DFT results

formula; space group; functional; result
MgAgSn; I4/mmm; DFT (r2SCAN); unit cell volume (12 atoms) 259.9 Å³
CaPb₂SnTe₄; P2/m; DFT (PBEsol); conventional cell volume (Z = 1) 259.7 Å³
TlSrLaWO₆; F-43m; PET-OMat-S (machine-learned potential); "volume of the unit cell (Z = 4) 649.2 Å³; volume per atom 16.23 Å³"
AgInS2; Pna21; DFT (r2SCAN); unit cell volume (Z = 4) 393.8 Å³
MgHgZn₂S₄; R3m; DFT (PBEsol); "unit-cell volume (hexagonal axes) 515.5 Å³; number of atoms in the cell 24; volume per atom 21.48 Å³"
U₃O₇F; Amm2; r2SCAN+U; "volume of the conventional unit cell 344.1 Å³; number of formula units Z 2; volume per atom 15.64 Å³"
RbLi2Mg2F7; I4/mmm; DFT (r2SCAN); "unit-cell volume (24 atoms) 267.6 Å³; volume per atom 11.15 Å³"
Cd₃ZnSTe₂Se; Pm; B3PW91; conventional cell volume (8 atoms) 237.9 Å³
ThAlH; Cmcm; r2SCAN+rVV10; cell volume V (Z = 4) 215.9 Å³
CdHgS2; R3m; r2SCAN+SOC; "volume of the conventional unit cell (hexagonal axes) 613.2 Å³; number of formula units Z 6"
LaIr₂PdAl₄; R-3m; PET-OMAD-S (machine-learned potential); "cell volume V (hexagonal axes, Z = 3) 413.0 Å³; volume per atom 17.21 Å³"
ScNi₂Sn; P6₃/mmc; DFT (PBE); "unit cell volume 129.4 Å³; number of atoms in the cell 8"
In₅YN₆; P31m; DFT (r2SCAN); "cell volume 192.4 Å³; number of formula units Z 1"
TiRu₃O₈; Immm; PET-OMat-S (machine-learned potential); "cell volume (24 atoms) 257.6 Å³; volume per atom 10.73 Å³"
In₃Sb₂As; I-4m2; AM05; conventional cell volume (Z = 2) 391.8 Å³
SrHfZr2N4; R-3m; DFT (r2SCAN); conventional cell volume (hexagonal axes, 24 atoms) 313.9 Å³
ScRh₃O₆; P-3m1; DFT (r2SCAN); unit-cell volume (Z = 1) 129.0 Å³
NaK2Br3; I4/mmm; PET-MAD-S 1.6 (machine-learned potential); "volume of the conventional unit cell 395.2 Å³; number of formula units Z 2"
CoNi₁₄In₇; Amm2; DFT (PBEsol); "cell volume V 599.3 Å³; number of atoms in the cell 44"
WNi₃Zn₂; P4/mmm; MACE-MPA-0 (machine-learned potential); "unit cell volume 74.86 Å³; number of formula units Z 1; volume per atom 12.48 Å³"
Mg₃TiN₃F; R3m; DFT (r2SCAN); unit cell volume (hexagonal axes, 24 atoms) 237.8 Å³
Ce2Mn3Cu9As7; P-6; DFT (r2SCAN); "volume of the unit cell (21 atoms) 339.1 Å³; volume per atom 16.15 Å³"
YHfNi; P4/nmm; r2SCAN+rVV10; unit cell volume (Z = 2) 127.5 Å³
SrCaHfNbO₆; F-43m; DFT (PBEsol); "cell volume V 526.8 Å³; number of atoms in the cell 40"